Calculated properties

According to DFT (r2SCAN), Ba6Au2In [Immm, no. 71] has an E_above_hull of 15 meV per atom, a cohesion energy of 2.89 eV atom⁻¹, a density of states at the Fermi energy of 0.74 per eV per atom, a bare Sommerfeld coefficient of 15.75 mJ/(mol K²), a crystal density of 5.76 g/cm³ and a spin-orbit-corrected formation energy per atom of -0.510 eV atom⁻¹.

At the DFT (r2SCAN) level, Sc5Rh2 [C2/c, no. 15] shows an E_above_hull of 19 meV per atom, a cohesion energy of 5.05 eV atom⁻¹, a density of states at the Fermi energy of 1.02 per eV per atom, a bare Sommerfeld coefficient of 16.80 mJ/(mol K²) and a crystal density of 4.84 g/cm³.

According to PBEsol+DMFT, MgTaCo6 [P4/mmm, no. 123] has a Sommerfeld parameter γ of 75.328 mJ/(mol K²).

According to r2SCAN+rVV10, BaSrAs2 [P-62m, no. 189] has a phonon entropy Sph(50 K) of 24.8 J/(mol K), a phonon entropy Sph(100 K) of 69.2 J/(mol K), a phonon entropy Sph(200 K) of 130.0 J/(mol K), a phonon entropy Sph(298 K) of 168.0 J/(mol K), a phonon entropy Sph(600 K) of 236.8 J/(mol K) and a phonon entropy Sph(1000 K) of 287.6 J/(mol K).

As measured, MgCO3 (R-3c) at ambient pressure has a Grüneisen parameter of 1.35 (single crystal, 298 K, thermodynamic, with Hill average bulk modulus) and a heat capacity of 75.52 J/(mol K) (298 K). As measured, MgCO3 (calcite, R-3c) at ambient pressure has a linear thermal expansion coefficient of 11 10⁻⁶/K (single value for anisotropic crystal). As measured, MgCO3 (magnesite, R-3c) at ambient pressure has a standard entropy of 65.7 J/(mol K) (298.15 K). According to DFT (PBEsol), magnesite (MgCO3) [R-3c, no. 167] (under 10 GPa pressure) has a lowest optical phonon frequency at Γ (imaginary shown as negative) of 222.9 cm^-1, a mean linear thermal expansivity at 300 K of 7.142 10⁻⁶/K, a mean Gruneisen parameter ⟨γ⟩ (300 K) of 1.184, a Cp(300 K) of 72.90 J/(mol K) and a 298.15 K entropy of 58.45 J/(mol K).

At the DFT (r2SCAN) level, SrAuP [P63/mmc] shows an E_above_hull of 0.0 meV per atom, a cohesion energy of 3.92 eV atom⁻¹, a density of states at the Fermi energy of 0.04 per eV per atom, a bare Sommerfeld coefficient of 0.30 mJ/(mol K²), a crystal density of 7.55 g/cm³ and a spin-orbit-corrected formation energy per atom of -1.061 eV atom⁻¹.

At the DFT (r2SCAN) level, VNi4Pt [P21/m, no. 11] shows an E_above_hull of 54 meV per atom, a cohesion energy of 5.03 eV atom⁻¹, a density of states at the Fermi energy of 0.92 per eV per atom, a bare Sommerfeld coefficient of 13.08 mJ/(mol K²), a crystal density of 11.43 g/cm³ and a spin-orbit-corrected formation energy per atom of -0.200 eV atom⁻¹.

At the PBEsol+DMFT level, Nb2CSe2 [P-3m1, no. 164] shows a Sommerfeld parameter γ of 2.665 mJ/(mol K²).

According to DFT (r2SCAN), Y7Ni2Te2 [Imm2, no. 44] has an E_above_hull of 0.0 meV per atom, a cohesion energy of 4.62 eV atom⁻¹, a density of states at the Fermi energy of 0.67 per eV per atom, a bare Sommerfeld coefficient of 17.4 mJ/(mol K²), a crystal density of 5.63 g/cm³ and a spin-orbit-corrected formation energy per atom of -0.733 eV atom⁻¹.

At the DFT (r2SCAN) level, AgAl [Pmmn, no. 59] shows an E_above_hull of 0.0 meV per atom, a cohesion energy of 3.27 eV atom⁻¹, a density of states at the Fermi energy of 0.22 per eV per atom, a bare Sommerfeld coefficient of 1.02 mJ/(mol K²) and a crystal density of 6.86 g/cm³.

At the PBEsol+DMFT level, SrRuFeGe2 [F222, no. 22] shows a Sommerfeld parameter γ of 55.75 mJ/(mol K²).

According to r2SCAN+rVV10, LuHCl [R-3m] has an E_above_hull of 0.0 meV per atom, a cohesion energy of 4.36 eV atom⁻¹, a density of states at the Fermi energy of 0.14 per eV per atom, a bare Sommerfeld coefficient of 0.99 mJ/(mol K²) and a crystal density of 6.96 g/cm³.

According to PBEsol+DMFT, Nb2GaC [R-3m] has a Sommerfeld parameter γ of 4.696 mJ/(mol K²).

According to DFT (r2SCAN), Y4Au2In5 [P2/m, no. 10] has an E_above_hull of 60 meV per atom, a cohesion energy of 3.91 eV atom⁻¹, a density of states at the Fermi energy of 0.56 per eV per atom, a bare Sommerfeld coefficient of 14.4 mJ/(mol K²), a crystal density of 8.02 g/cm³ and a spin-orbit-corrected formation energy per atom of -0.714 eV atom⁻¹.

According to DFT (r2SCAN), SrPdBN [P4/nmm, no. 129] has an E_above_hull of 17 meV per atom, a cohesion energy of 5.21 eV atom⁻¹, a density of states at the Fermi energy of 0.05 per eV per atom, a bare Sommerfeld coefficient of 0.44 mJ/(mol K²) and a crystal density of 6.13 g/cm³.

At the DFT (r2SCAN) level, CuPdPt2O6 [Cmmm, no. 65] shows an E_above_hull of 4 meV per atom, a cohesion energy of 4.30 eV atom⁻¹, a density of states at the Fermi energy of 0.19 per eV per atom, a bare Sommerfeld coefficient of 4.4 mJ/(mol K²), a crystal density of 9.81 g/cm³ and a spin-orbit-corrected formation energy per atom of -0.670 eV atom⁻¹.

According to DFT (r2SCAN), Ca2Cu3Al9 [C2/c] has an E_above_hull of 90 meV per atom, a cohesion energy of 3.67 eV atom⁻¹, a density of states at the Fermi energy of 0.38 per eV per atom, a bare Sommerfeld coefficient of 12.6 mJ/(mol K²) and a crystal density of 3.62 g/cm³.

At the PBEsol+DMFT level, the NiSbAs (010) surface [Pmn21, no. 31] (slab thickness = 9.8 Å) shows a Sommerfeld parameter γ of 2.202 mJ/(mol K²).

According to r2SCAN+U, Sr2MnSbO6 [I4/m, no. 87] has a CV at 50 K of 33 J/(mol K), a CV at 100 K of 92 J/(mol K), a CV at 200 K of 165 J/(mol K), a CV at 298 K of 200 J/(mol K), a CV at 600 K of 234 J/(mol K) and a CV at 1000 K of 244 J/(mol K).

According to DFT (r2SCAN), Au6In5 [Cmmm] has an E_above_hull of 45 meV per atom, a cohesion energy of 3.17 eV atom⁻¹, a density of states at the Fermi energy of 0.34 per eV per atom, a bare Sommerfeld coefficient of 8.9 mJ/(mol K²), a crystal density of 12.47 g/cm³ and a spin-orbit-corrected formation energy per atom of -0.211 eV atom⁻¹.

According to DFT (r2SCAN), Y5Pt2O12 [C2/m, no. 12] has a CV at 50 K of 48 J/(mol K), a CV at 100 K of 144 J/(mol K), a CV at 200 K of 294 J/(mol K), a CV at 298 K of 370 J/(mol K), a CV at 600 K of 443 J/(mol K) and a CV at 1000 K of 462 J/(mol K).

At the PBEsol+DMFT level, a (001)-oriented film of Sc2TaNbGe2 (approximately 15 Å thick) shows a Sommerfeld parameter γ of 19.758 mJ/(mol K²).

At the DFT (r2SCAN) level, Mn2IrPt9 [P4/mmm, no. 123] shows an E_above_hull of 47 meV per atom, a cohesion energy of 5.70 eV atom⁻¹, a density of states at the Fermi energy of 0.94 per eV per atom, a bare Sommerfeld coefficient of 26.5 mJ/(mol K²), a crystal density of 18.98 g/cm³ and a spin-orbit-corrected formation energy per atom of -0.292 eV atom⁻¹.

According to DFT (r2SCAN), YAm4N5 [I4/m, no. 87] has an E_above_hull of 18 meV per atom, a cohesion energy of 5.13 eV atom⁻¹, a density of states at the Fermi energy of 0.81 per eV per atom, a bare Sommerfeld coefficient of 19.2 mJ/(mol K²), a crystal density of 12.18 g/cm³ and a spin-orbit-corrected formation energy per atom of -1.506 eV atom⁻¹.